First-principles data

Bi3AuNi (space group P2_1/m) / r²SCAN+rVV10 / mean Bader charge (Ni) -0.29 e / mean Bader charge (Au) -0.63 e / mean Bader charge (Bi) 0.31 e